Calculated properties

r2SCAN+rVV10 run on hexagonal AuKTe (space group P63/mmc, #194) finished: wavelength of the dip in R(λ) = 660 nm, reflectance at the dip = 23 %
DFT-r2SCAN run on Ca2AlSi2 (space group P4/mbm) finished: wavelength of the dip in R(λ) = 630 nm, reflectance at the dip = 40 %